Simulation summary

Formula & Space group & System & Functional & Remark & Result \\
\hline
CdGeN2 & Pna21 & C on N's site, site 4a at 0.11 0.16 0.42 & r2SCAN with HSE06 band edges & - & (0/1-) defect level above the top of the valence band 1.48 eV; (0/1-) defect level below the bottom of the conduction band 0.78 eV \\
La3ZnAlS7 & P63 & N-on-S substitution, Wyckoff site 2b, x = 1/3, y = 2/3, z = 0.78 & r2SCAN with HSE06 band edges & - & (3+/0) defect level above the top of the valence band 0.35 eV; (3+/0) defect level below the bottom of the conduction band 2.96 eV; (0/1-) defect level above the top of the valence band 0.49 eV; (0/1-) defect level below the bottom of the conduction band 2.82 eV \\
monoclinic HfO2 & P21/c & W–Sr complex (W_Hf–Sr_Hf) & PBE0 & the host may rearrange around Sr_Hf–W_Hf(+2) & (2+/0) defect level above the top of the valence band 1.17 eV \\
Zn2AlO2N & Cmc21 & Li on Zn's site & r2SCAN with HSE06 band edges & further charges may be stable & (0/1-) defect level above the top of the valence band 1.65 eV; (0/1-) defect level below the bottom of the conduction band 1.66 eV \\
Mg2Ti3O8 & P63mc & Nb-on-Ti substitution & r2SCAN with HSE06 band edges & further charges may be stable & (1+/0) defect level above the top of the valence band 3.50 eV; (1+/0) defect level below the bottom of the conduction band 0.89 eV \\
Zn2OS & I-42d & F-on-S substitution & DD-RSH-CAM & - & (1+/0) defect level above the top of the valence band 3.31 eV; (1+/0) defect level below the bottom of the conduction band 0.03 eV \\
ordered In1.5Ga0.5O3 & R-3 & Cl-on-O substitution, 18f lattice site located at 0.02, 0.2, 0.4 & r2SCAN with HSE06 band edges & further charges may be stable & (1+/0) defect level above the top of the valence band 2.97 eV; (1+/0) defect level below the bottom of the conduction band 0.02 eV \\
Ca2Mg2GeSi & P4mm & N-on-Si substitution & r2SCAN with HSE06 band edges & - & (1+/0) defect level above the top of the valence band 0.36 eV; (1+/0) defect level below the bottom of the conduction band 0.13 eV \\